We ran r2SCAN+rVV10 shifted to the HSE06 gap on GaKRb₂Sb₂ [Ibam, orthorhombic] and found that its calculated offset of the absorption onset above the band gap is 0.13 eV, its E_onset (direct absorption, α = 10/μm) is 1.75 eV, its α at 589 nm (direct transitions only) is 13 per μm and its limiting efficiency of a 0.5-micrometre-thick solar cell based on the direct absorption spectrum is 29.3 %.
When As₃Ba₃Y [P2₁/c, monoclinic] is calculated with r2SCAN+rVV10 shifted to the HSE06 gap, the calculated offset of the absorption onset above the band gap is 0.08 eV, the E_onset (direct absorption, α = 10/μm) is 2.29 eV, the α at 589 nm (direct transitions only) is 5.2 per μm and the limiting efficiency of a 0.5-micrometre-thick solar cell based on the direct absorption spectrum is 20.5 %.
When PuTe₂Tl [R-3m, rhombohedral] is calculated with r2SCAN+rVV10 shifted to the HSE06 gap, the calculated offset of the absorption onset above the band gap is 0.84 eV, the E_onset (direct absorption, α = 10/μm) is 2.26 eV, the α at 589 nm (direct transitions only) is 2.0 per μm and the limiting efficiency of a 0.5-micrometre-thick solar cell based on the direct absorption spectrum is 11.1 %.
When AgBaS₃Y [Cmcm, orthorhombic] is calculated with r2SCAN shifted to the HSE06 gap, the calculated offset of the absorption onset above the band gap is 0.53 eV, the E_onset (direct absorption, α = 10/μm) is 4.07 eV, the α at 589 nm (direct transitions only) is 0.00 per μm and the limiting efficiency of a 0.5-micrometre-thick solar cell based on the direct absorption spectrum is 3.6 %.
When Cl₃FFeTl₂ [Immm, orthorhombic] is calculated with r2SCAN+U+rVV10 shifted to the HSE06 gap, the calculated offset of the absorption onset above the band gap is 0.72 eV, the E_onset (direct absorption, α = 10/μm) is 4.46 eV, the α at 589 nm (direct transitions only) is 0.00 per μm and the limiting efficiency of a 0.5-micrometre-thick solar cell based on the direct absorption spectrum is 1.1 %.
When MnTe₂Zn [P-4m2, tetragonal] is calculated with r2SCAN+rVV10 shifted to the HSE06 gap, the calculated offset of the absorption onset above the band gap is 0.05 eV, the E_onset (direct absorption, α = 10/μm) is 3.16 eV, the α at 589 nm (direct transitions only) is 0.00 per μm and the limiting efficiency of a 0.5-micrometre-thick solar cell based on the direct absorption spectrum is 9.1 %.
We ran r2SCAN shifted to the HSE06 gap on Na₄CmO₄ [C2/m, monoclinic] and found that its calculated offset of the absorption onset above the band gap is 0.08 eV, its E_onset (direct absorption, α = 10/μm) is 3.24 eV, its α at 589 nm (direct transitions only) is 5.8 per μm and its limiting efficiency of a 0.5-micrometre-thick solar cell based on the direct absorption spectrum is 20.7 %.
We ran r2SCAN+U shifted to the HSE06 gap on FeMn₃Nb₈O₂₄ [P2, monoclinic] and found that its calculated offset of the absorption onset above the band gap is 0.13 eV, its E_onset (direct absorption, α = 10/μm) is 3.36 eV, its α at 589 nm (direct transitions only) is 0.00 per μm and its limiting efficiency of a 0.5-micrometre-thick solar cell based on the direct absorption spectrum is 7.0 %.
We ran r2SCAN shifted to the HSE06 gap + spin-orbit coupling on I₆Na₂Zr [R-3, rhombohedral] and found that its calculated offset of the absorption onset above the band gap is 0.12 eV, its E_onset (direct absorption, α = 10/μm) is 2.71 eV, its α at 589 nm (direct transitions only) is 0.00 per μm and its limiting efficiency of a 0.5-micrometre-thick solar cell based on the direct absorption spectrum is 13.0 %.
When MnNPTh [P4/nmm, tetragonal] is calculated with r2SCAN shifted to the HSE06 gap, the calculated offset of the absorption onset above the band gap is 0.23 eV, the E_onset (direct absorption, α = 10/μm) is 2.29 eV, the α at 589 nm (direct transitions only) is 8.0 per μm and the limiting efficiency of a 0.5-micrometre-thick solar cell based on the direct absorption spectrum is 23.7 %.
We ran r2SCAN shifted to the HSE06 gap on KMnO₆Ru [P312, trigonal] and found that its calculated offset of the absorption onset above the band gap is 0.03 eV, its E_onset (direct absorption, α = 10/μm) is 2.09 eV, its α at 589 nm (direct transitions only) is 11 per μm and its limiting efficiency of a 0.5-micrometre-thick solar cell based on the direct absorption spectrum is 26.2 %.
When C32H26O8 [P-1] is calculated with r2SCAN+rVV10 shifted to the HSE06 gap, the calculated offset of the absorption onset above the band gap is 0.08 eV, the E_onset (direct absorption, α = 10/μm) is 2.83 eV, the α at 589 nm (direct transitions only) is 0.00 per μm and the limiting efficiency of a 0.5-micrometre-thick solar cell based on the direct absorption spectrum is 8.2 %.
We ran r2SCAN shifted to the HSE06 gap on Ca3N2 [C2/m] and found that its calculated offset of the absorption onset above the band gap is 0.51 eV, its E_onset (direct absorption, α = 10/μm) is 3.23 eV, its α at 589 nm (direct transitions only) is 0.00 per μm and its limiting efficiency of a 0.5-micrometre-thick solar cell based on the direct absorption spectrum is 4.7 %.
When AsSiTe₃ [R-3, rhombohedral] is calculated with r2SCAN+rVV10 shifted to the HSE06 gap, the calculated offset of the absorption onset above the band gap is 0.26 eV, the E_onset (direct absorption, α = 10/μm) is 1.58 eV, the α at 589 nm (direct transitions only) is 46 per μm and the limiting efficiency of a 0.5-micrometre-thick solar cell based on the direct absorption spectrum is 25.4 %.
We ran r2SCAN shifted to the HSE06 gap on BiO₆PbSb [P-31c, trigonal] and found that its calculated offset of the absorption onset above the band gap is 0.46 eV, its E_onset (direct absorption, α = 10/μm) is 3.34 eV, its α at 589 nm (direct transitions only) is 0.00 per μm and its limiting efficiency of a 0.5-micrometre-thick solar cell based on the direct absorption spectrum is 4.8 %.
We ran r2SCAN+rVV10 shifted to the HSE06 gap on Cu2HgSiTe3S [Cm] and found that its calculated offset of the absorption onset above the band gap is 0.20 eV, its E_onset (direct absorption, α = 10/μm) is 1.95 eV, its α at 589 nm (direct transitions only) is 15 per μm and its limiting efficiency of a 0.5-micrometre-thick solar cell based on the direct absorption spectrum is 22.8 %.
When Ba₂BiCa₂SbSe [I4mm, tetragonal] is calculated with r2SCAN+rVV10 shifted to the HSE06 gap, the calculated offset of the absorption onset above the band gap is 0.07 eV, the E_onset (direct absorption, α = 10/μm) is 1.85 eV, the α at 589 nm (direct transitions only) is 21 per μm and the limiting efficiency of a 0.5-micrometre-thick solar cell based on the direct absorption spectrum is 28.4 %.
When Ca₂Na₂S₆U [C2/m, monoclinic] is calculated with r2SCAN+rVV10 shifted to the HSE06 gap, the calculated offset of the absorption onset above the band gap is 0.36 eV, the E_onset (direct absorption, α = 10/μm) is 2.93 eV, the α at 589 nm (direct transitions only) is 0.00 per μm and the limiting efficiency of a 0.5-micrometre-thick solar cell based on the direct absorption spectrum is 9.2 %.
When Ba₂Po₂S₂Si [P2₁/m, monoclinic] is calculated with r2SCAN+rVV10 shifted to the HSE06 gap, the calculated offset of the absorption onset above the band gap is 0.80 eV, the E_onset (direct absorption, α = 10/μm) is 2.63 eV, the α at 589 nm (direct transitions only) is 0.33 per μm and the limiting efficiency of a 0.5-micrometre-thick solar cell based on the direct absorption spectrum is 13.2 %.
We ran r2SCAN shifted to the HSE06 gap on SrAu2O2 [I41/amd] and found that its calculated offset of the absorption onset above the band gap is 0.04 eV, its E_onset (direct absorption, α = 10/μm) is 2.84 eV, its α at 589 nm (direct transitions only) is 0.00 per μm and its limiting efficiency of a 0.5-micrometre-thick solar cell based on the direct absorption spectrum is 16.7 %.
When PbTe [Cmcm, orthorhombic] is calculated with r2SCAN+rVV10 shifted to the HSE06 gap, the calculated offset of the absorption onset above the band gap is 0.42 eV, the E_onset (direct absorption, α = 10/μm) is 1.72 eV, the α at 589 nm (direct transitions only) is 62 per μm and the limiting efficiency of a 0.5-micrometre-thick solar cell based on the direct absorption spectrum is 20.8 %.
When Rb2AgInBr6 [P21/c] is calculated with r2SCAN+rVV10 shifted to the HSE06 gap, the calculated offset of the absorption onset above the band gap is 0.57 eV, the E_onset (direct absorption, α = 10/μm) is 3.21 eV, the α at 589 nm (direct transitions only) is 0.12 per μm and the limiting efficiency of a 0.5-micrometre-thick solar cell based on the direct absorption spectrum is 11.4 %.
When B₂MoO₆Sr [R-3, rhombohedral] is calculated with r2SCAN+U shifted to the HSE06 gap, the calculated offset of the absorption onset above the band gap is 0.35 eV, the E_onset (direct absorption, α = 10/μm) is 4.37 eV, the α at 589 nm (direct transitions only) is 2.9 per μm and the limiting efficiency of a 0.5-micrometre-thick solar cell based on the direct absorption spectrum is 7.4 %.
We ran r2SCAN+rVV10 shifted to the HSE06 gap on I₂Pb₃Se₂ [C2/m, monoclinic] and found that its calculated offset of the absorption onset above the band gap is 0.14 eV, its E_onset (direct absorption, α = 10/μm) is 2.51 eV, its α at 589 nm (direct transitions only) is 2.6 per μm and its limiting efficiency of a 0.5-micrometre-thick solar cell based on the direct absorption spectrum is 24.2 %.
We ran r2SCAN+U shifted to the HSE06 gap on Sr3CoTaO7 [Fmm2] and found that its calculated offset of the absorption onset above the band gap is 0.59 eV, its E_onset (direct absorption, α = 10/μm) is 3.78 eV, its α at 589 nm (direct transitions only) is 0.00 per μm and its limiting efficiency of a 0.5-micrometre-thick solar cell based on the direct absorption spectrum is 7.6 %.
We ran r2SCAN+U shifted to the HSE06 gap on AlMo₃O₁₄Sr₆ [C2, monoclinic] and found that its calculated offset of the absorption onset above the band gap is 0.11 eV, its E_onset (direct absorption, α = 10/μm) is 1.45 eV and its limiting efficiency of a 0.5-micrometre-thick solar cell based on the direct absorption spectrum is 30.0 %.
When Bi₇CaO₂₄Ti₆ [P1, triclinic] is calculated with r2SCAN shifted to the HSE06 gap, the calculated offset of the absorption onset above the band gap is 0.69 eV, the E_onset (direct absorption, α = 10/μm) is 4.19 eV, the α at 589 nm (direct transitions only) is 3.0 per μm and the limiting efficiency of a 0.5-micrometre-thick solar cell based on the direct absorption spectrum is 13.9 %.
When Ag₂BaS₂Se₂Sn [C2, monoclinic] is calculated with r2SCAN+rVV10 shifted to the HSE06 gap, the calculated offset of the absorption onset above the band gap is 1.27 eV, the E_onset (direct absorption, α = 10/μm) is 2.89 eV, the α at 589 nm (direct transitions only) is 0.44 per μm and the limiting efficiency of a 0.5-micrometre-thick solar cell based on the direct absorption spectrum is 8.4 %.
We ran r2SCAN+rVV10 shifted to the HSE06 gap on PaRb₃Se₄ [Cmmm, orthorhombic] and found that its calculated offset of the absorption onset above the band gap is 0.36 eV, its E_onset (direct absorption, α = 10/μm) is 3.08 eV, its α at 589 nm (direct transitions only) is 0.00 per μm and its limiting efficiency of a 0.5-micrometre-thick solar cell based on the direct absorption spectrum is 9.7 %.
We ran r2SCAN+rVV10 shifted to the HSE06 gap on S₂Zr [P6₃mc, hexagonal] and found that its calculated offset of the absorption onset above the band gap is 0.76 eV, its E_onset (direct absorption, α = 10/μm) is 2.65 eV, its α at 589 nm (direct transitions only) is 0.00 per μm and its limiting efficiency of a 0.5-micrometre-thick solar cell based on the direct absorption spectrum is 8.0 %.
When Ag₅Au₃S₄ [P1, triclinic] is calculated with r2SCAN shifted to the HSE06 gap, the calculated offset of the absorption onset above the band gap is 0.45 eV, the E_onset (direct absorption, α = 10/μm) is 2.20 eV, the α at 589 nm (direct transitions only) is 7.3 per μm and the limiting efficiency of a 0.5-micrometre-thick solar cell based on the direct absorption spectrum is 19.3 %.
When CsAuSe2 [P4/mbm] is calculated with r2SCAN+rVV10 shifted to the HSE06 gap, the calculated offset of the absorption onset above the band gap is 0.46 eV, the E_onset (direct absorption, α = 10/μm) is 2.54 eV, the α at 589 nm (direct transitions only) is 0.33 per μm and the limiting efficiency of a 0.5-micrometre-thick solar cell based on the direct absorption spectrum is 14.4 %.